Calculated properties

- T2-phase Ta5GeB2: r2SCAN meta-GGA reflectance (450 nm) 47 %, reflectance (550 nm) 49 %, reflectance (633 nm) 52 %, reflectance (650 nm) 53 %
- Ti2Pd5Pt (#55): r2SCAN meta-GGA reflectance (450 nm) 57 %, reflectance (550 nm) 68 %, reflectance (633 nm) 67 %, reflectance (650 nm) 66 %
- Y6Rh2Ge (#71): r2SCAN meta-GGA reflectance (450 nm) 49 %, reflectance (550 nm) 51 %, reflectance (633 nm) 50 %, reflectance (650 nm) 50 %
- NbPd6Au2 (#136): r2SCAN meta-GGA reflectance (450 nm) 64 %, reflectance (550 nm) 64 %, reflectance (633 nm) 62 %, reflectance (650 nm) 62 %